{"formula": "Al5Cu12Y2", "sg": "R-3m, rhombohedral", "xc": "r2SCAN meta-GGA", "unit-cell volume (hexagonal axes) [Å³]": 812.2, "number of formula units Z": 3}
{"formula": "Ni4PtFe3", "sg": "Pmmm, orthorhombic", "xc": "PET-OMat-S (machine-learned potential)", "unit-cell volume [Å³]": 95.11, "number of atoms in the cell": 8, "volume per atom [Å³]": 11.89}
{"formula": "BeCuPt2", "sg": "P4/mmm, tetragonal", "xc": "r2SCAN meta-GGA", "unit-cell volume (4 atoms) [Å³]": 49.56}
{"formula": "FeZn2Al3", "sg": "R-3c", "xc": "DFT (PBE)", "unit-cell volume (hexagonal axes) [Å³]": 510.8, "number of formula units Z": 6, "volume per atom [Å³]": 14.19}
{"formula": "In2Ni", "sg": "I4/mcm, tetragonal", "xc": "HSE06 hybrid DFT", "unit-cell volume [Å³]": 222.8, "number of atoms in the cell": 12}
{"formula": "GaAg2BS4", "sg": "I-4, tetragonal", "xc": "r2SCAN meta-GGA", "unit-cell volume (Z = 2) [Å³]": 300.3}
{"formula": "Al3Ru", "sg": "Pm-3n, cubic", "xc": "r2SCAN meta-GGA", "unit-cell volume (8 atoms) [Å³]": 115.4}
{"formula": "Al6PtRh5", "sg": "Cmmm, orthorhombic", "xc": "SevenNet-l3i5 (machine-learned potential)", "unit-cell volume [Å³]": 331.1, "number of formula units Z": 2}
{"formula": "zinc-blende aluminum phosphide", "xc": "PET-OMat-S+D3(BJ) (machine-learned potential)", "unit-cell volume (Z = 4) [Å³]": 162.1, "volume per atom [Å³]": 20.26}
{"formula": "C4N4S3", "sg": "Pbcn, orthorhombic", "xc": "r2SCAN+rVV10", "unit-cell volume (44 atoms) [Å³]": 678.5}
{"formula": "W2V5Zr", "sg": "I4/mmm, tetragonal", "xc": "DFT (PBEsol)", "unit-cell volume (Z = 2) [Å³]": 232.6}
{"formula": "barium disilicide", "sg": "P6/mmm, hexagonal", "xc": "DFT-LDA", "unit-cell volume [Å³]": 70.97, "number of atoms in the cell": 3, "volume per atom [Å³]": 23.66}
{"formula": "AcRhS3", "sg": "Pnma", "xc": "r2SCAN+rVV10", "unit-cell volume (20 atoms) [Å³]": 410.2}
{"formula": "neptunium dodecaboride", "sg": "Fm-3m, cubic", "xc": "CHGNet 0.3.0 (machine-learned potential)", "unit-cell volume (Z = 4) [Å³]": 407.0, "volume per atom [Å³]": 7.827}
{"formula": "NiAs2O6", "sg": "P-31m", "xc": "r2SCAN+U", "unit-cell volume [Å³]": 87.84, "number of formula units Z": 1}
{"formula": "Al2Mo2TaW3", "sg": "Pmm2, orthorhombic", "xc": "r2SCAN meta-GGA", "unit-cell volume [Å³]": 124.6, "number of formula units Z": 1}
{"formula": "HgCd3Se4", "sg": "Pmm2, orthorhombic", "xc": "DFT (PBEsol)", "unit-cell volume [Å³]": 227.4, "number of formula units Z": 1, "volume per atom [Å³]": 28.43}
{"formula": "InZr4C2Se", "sg": "P-6m2, hexagonal", "xc": "r2SCAN meta-GGA", "unit-cell volume [Å³]": 139.8, "number of formula units Z": 1}
{"formula": "Al3Co2Nb3", "sg": "P-62m, hexagonal", "xc": "PET-OMat-S (machine-learned potential)", "unit-cell volume (8 atoms) [Å³]": 124.5}
{"formula": "Ir3Ca2NaO9", "sg": "Cmcm, orthorhombic", "xc": "r2SCAN meta-GGA", "unit-cell volume [Å³]": 674.4, "number of atoms in the cell": 60}
{"formula": "orthorhombic aluminum molybdate", "xc": "r2SCAN meta-GGA", "unit-cell volume [Å³]": 1036, "number of formula units Z": 4, "volume per atom [Å³]": 15.23}
{"formula": "PtSnSeS2", "sg": "C2/m", "xc": "optB88-vdW", "unit-cell volume (20 atoms) [Å³]": 510.8, "volume per atom [Å³]": 25.54}
{"formula": "Lu4Ir7Ge4Si2", "sg": "I4/mmm", "xc": "DFT (PBE)", "unit-cell volume [Å³]": 569.5, "number of formula units Z": 2}
{"formula": "δ-vanadium nitride", "xc": "DFT (PBEsol)", "unit-cell volume (8 atoms) [Å³]": 67.60}
{"formula": "SnGeSe2", "sg": "Cm, monoclinic", "xc": "DFT-LDA", "unit-cell volume [Å³]": 385.5, "number of formula units Z": 4}
{"formula": "SnCdMgGeO6", "sg": "R3, rhombohedral", "xc": "DFT (PBEsol)", "unit-cell volume (hexagonal axes) [Å³]": 330.2, "number of formula units Z": 3}
{"formula": "NiSrSi2", "sg": "Cmcm, orthorhombic", "xc": "DFT (PBEsol)", "unit-cell volume [Å³]": 285.4, "number of atoms in the cell": 16}
{"formula": "PtHf3Te8", "sg": "P-3m1, trigonal", "xc": "rev-vdW-DF2", "unit-cell volume (12 atoms) [Å³]": 346.7}
{"formula": "MoWO6", "sg": "P2_1, monoclinic", "xc": "SevenNet-l3i5 (machine-learned potential)", "unit-cell volume [Å³]": 231.9, "number of formula units Z": 2, "volume per atom [Å³]": 14.49}
{"formula": "W2RuNi", "sg": "P4/mmm", "xc": "DFT-LDA", "unit-cell volume [Å³]": 54.10, "number of atoms in the cell": 4}
{"formula": "WTeSe", "sg": "Pm, monoclinic", "xc": "r2SCAN+rVV10", "unit-cell volume [Å³]": 279.9, "number of formula units Z": 4}
{"formula": "BiLi2Rb", "sg": "Fm-3m, cubic", "xc": "r2SCAN+D3(BJ)", "unit-cell volume (Z = 4) [Å³]": 416.1, "volume per atom [Å³]": 26.01}